Task: estimate the r²SCAN result for GaBNP (#26).
Answer: conventional cell volume 94.46 Å³ and number of formula units Z 2

Task: estimate the r2SCANh result for ErAsO4 (I41/a).
Answer: unit cell volume 274.3 Å³, number of formula units Z 4 and volume per atom 11.43 Å³

Task: estimate the DFT-LDA result for monoclinic BaBiO3 (#12).
Answer: conventional cell volume 324.7 Å³ and number of formula units Z 4

Q: What does r2SCAN+rVV10 give for Tl2Hg3Ge2Te8 (P222)?
A: The volume of the conventional unit cell (15 atoms) is 500.4 Å³ and the volume per atom is 33.36 Å³.